At the r2SCAN+rVV10 level, Ca3AsP2 [#189] shows an electron mass m* in the basal (ab) plane of 3.1 m₀ and an electron effective mass me* along the c direction of 0.11 m₀.
At the HSE06 level, MoSiGe [#153] shows a lowest ω_opt(Γ) (< 0 if imaginary) of 158.0 cm^-1.
According to r2SCAN+rVV10, diiridium phosphide (111)/hexagonal cobalt(0001) has an ideal work of separation of 3.69 J m⁻², a minimum distance across the interface d_min of 2.36 Å and a work function of Ir2P minus that of Co of -0.106 eV.
At the SOGGA11 level, Cu2SnGeP4 [#82] shows an E_form of -0.04 eV/atom.